1. Ba3SnO [Imma]: r²SCAN + SOC (remark: The undoped crystal's own electrons and holes change the coefficient by 10 μV/K or more up to 10¹⁹ per cm³ at 300 K, up to 10²⁰ at 600 K and up to 10²⁰ at 900 K, and the second set's often at heavier doping and lower temperature too. Those values hang on the gap, and on giving electrons and holes the same relaxation time. r2SCAN can close a real gap) undoped Seebeck coefficient (a, 300 K) -6 μV/K, undoped Seebeck coefficient (a, 600 K) 23 μV/K, undoped Seebeck coefficient (a, 900 K) 22 μV/K, undoped Seebeck coefficient (b, 300 K) -2 μV/K, undoped Seebeck coefficient (b, 600 K) 26 μV/K, undoped Seebeck coefficient (b, 900 K) 26 μV/K
2. ordered AgGaTe$_{0.5}$Se$_{1.5}$ [C2, monoclinic]: r²SCAN+rVV10 shifted to the HSE06 gap refractive index at long wavelengths 2.78, electronic permittivity 7.75, refractive index at 589 nm 3.12, birefringence at long wavelengths 0.050, birefringence at 589 nm 0.125, onset of direct absorption at 1 per μm 1.53 eV
3. rubidium tetrachlorocuprate (Rb$_2$CuCl$_4$) [P4/mmm, tetragonal]: r²SCAN+rVV10 shifted to the HSE06 gap refractive index at 589 nm (across c) 1.74, refractive index at 589 nm (along c) 1.54
4. ErB2C2 [P4/mbm]: r²SCAN + SOC (remark: The undoped crystal's own electrons and holes change the coefficient by 10 μV/K or more up to 10²¹ per cm³ at 300 K, up to 10²¹ at 600 K and up to 10²¹ at 900 K, and the second set's often at heavier doping and lower temperature too. Those values, of which some even have their sign reversed, hang on the overlap, and on giving electrons and holes the same relaxation time. r2SCAN can close a real gap. In the DFT code and without spin-orbit coupling, HSE06 gives these bands no gap) undoped Seebeck coefficient (300 K) -6 μV/K, undoped Seebeck coefficient (600 K) -10 μV/K, undoped Seebeck coefficient (900 K) -13 μV/K
5. ZrTaC2 [R-3m]: r2SCAN meta-GGA field gradient Vzz (Zr) 0.89 ×10²¹ V/m², field gradient's asymmetry (Zr) 0.00, quadrupole coupling size (Zr) 3.79 MHz, highest NQR line (Zr) 1.14 MHz, field gradient Vzz (Ta) -4.90 ×10²¹ V/m², field gradient's asymmetry (Ta) 0.00
6. NbSe$_2$IBr [P$\bar{1}$, triclinic]: r²SCAN-L calculated band gap 1.08 eV
7. LiCuP$_3$O$_9$ [P2$_1$2$_1$2$_1$, orthorhombic]: HSE06 hybrid DFT calculated least direct gap 4.52 eV
8. Mg$_3$Ga$_4$Al [Pmma, orthorhombic]: r2SCAN meta-GGA permittivity at 633 nm (ε1) -34, permittivity at 633 nm (ε2) 22
9. indium bismuthide (InBi) [P4/nmm, tetragonal], -3.6% biaxial strain in (100), no Poisson relaxation: DFT (PBEsol) (remark: doubtful) density of states within about 0.2 eV of the Fermi level 0.287 states/eV per atom, mean Fermi velocity 6.721 10⁵ m/s, energy relative to the unstrained cell 23.69 meV/atom
10. RhCu$_6$Zn [P$\bar{6}$m2, hexagonal]: r2SCAN meta-GGA colour CIELAB (L*) 85, colour CIELAB (a*) 0.00, colour CIELAB (b*) 5, colour CIELAB (C*) 5
11. amorphous Al54Hf25La21 oxide: r²SCAN+rVV10 (remark: a learned potential made the glass) density 5.77 g/cm³
12. δ-GaSe [P63mc], holes: r²SCAN + SOC Seebeck coefficient at 300 K (doping 1e+18 per cm³) 457 μV/K, Seebeck coefficient at 300 K (doping 1e+21 per cm³) 20 μV/K